Computed values

Lu$_{2}$Hf$_{2}$O$_{7}$ [C2/m], for T = 300 K by DFT-r2SCAN -> 100 × F$_{cubic}$/F$_{harmonic}$ at classical thermal displacements 15, 4ph percentage of the scattering rate of heat-carrying modes 16, wave-like tunneling share of κ$_{L}$ in percent 8